ordered Zn₀.₂₅Hg₀.₇₅Te in R3m, #160 / DFT-LDA / softest optical mode frequency at q = 0 (negative if unstable) 18.90 cm^-1